First-principles data

Ag₂CdPt (space group P-6m2, No. 187) | SOGGA | conventional cell volume: 65.86 Å³ | number of formula units Z: 1
ZnCdSi₂Sb₂P₂ (space group C2, No. 5) | AM05 | conventional cell volume: 383.1 Å³ | number of formula units Z: 2 | volume per atom: 23.95 Å³